Computed values

Within r2SCAN+U, Ce3CCl5 (C2/c) is found to have a saturation magnetization of 0.14 T. Ni7Pt5 (Pmmm) was studied in r²SCAN, where its saturation magnetization equals 0.61 T and its spin polarization ratio at the Fermi level equals -73 %. Within r²SCAN, cobalt chromium telluride (CoCr2Te4) (C2/m) is found to have a saturation magnetization of 0.53 T and a spin polarization ratio at the Fermi level of 23 %. Within r2SCAN+U, K2Co(SeO4)2·6H2O Tutton's salt is found to have a saturation magnetization of 0.10 T.